First-principles data

HoMnTeO6 (C2/c) by HSE06 (remark: 4f moments left out) → sizes of the largest moments within atomic spheres (Mn) 3.35 μB
BaCaF₆Ni (P3̄1c, No. 163) by HSE06 → sizes of the largest moments within atomic spheres (Ni) 1.76 μB
AuBr₆CsCu (P1, No. 1) by HSE06 → sizes of the largest moments within atomic spheres (Cu) 0.56 μB
FeLa₄Ni₃O₁₂ (P1̄, No. 2) by HSE06 → sizes of the largest moments within atomic spheres (Fe) 3.71 μB, sizes of the largest moments within atomic spheres (Ni) 1.35 μB
Mn₅O₂₄P₆V (P1, No. 1) by HSE06 → sizes of the largest moments within atomic spheres (Mn) 4.24 μB, sizes of the largest moments within atomic spheres (V) 0.80 μB
Br₂Cl₂Pa (Cmmm, No. 65) by HSE06 → sizes of the largest moments within atomic spheres (Pa) 0.90 μB
O₉P₂SrV₂ (Pnma, No. 62) by HSE06 → sizes of the largest moments within atomic spheres (V) 1.59 μB
CsTlCo2Cl8 (P-1) by HSE06 → sizes of the largest moments within atomic spheres (Co) 2.92 μB, sizes of the largest moments within atomic spheres (Cl) 0.17 μB
O₆Sr₂UV (P2₁/c, No. 14) by HSE06 → sizes of the largest moments within atomic spheres (V) 1.53 μB, sizes of the largest moments within atomic spheres (U) 0.86 μB
NaCo₂(SeO₄)₂(OH)·H₂O (Cm, No. 8) by HSE06 → sizes of the largest moments within atomic spheres (Co) 2.61 μB
Cr(OH)F (P212121) by HSE06 → sizes of the largest moments within atomic spheres (Cr) 3.10 μB
Ni₅S₄ (I4̄2m, No. 121) by HSE06 → sizes of the largest moments within atomic spheres (Ni) 1.22 μB
IrLaO₄ (P2₁/c, No. 14) by HSE06 → sizes of the largest moments within atomic spheres (Ir) 0.85 μB, sizes of the largest moments within atomic spheres (O) 0.32 μB
CCrKO₇P (P2₁, No. 4) by HSE06 → sizes of the largest moments within atomic spheres (Cr) 1.72 μB
Ag₂As₂O₇ (Fd3̄m, No. 227) by HSE06 → sizes of the largest moments within atomic spheres (Ag) 0.49 μB
InMgO₄V (P4₁22, No. 91) by HSE06 → sizes of the largest moments within atomic spheres (V) 1.54 μB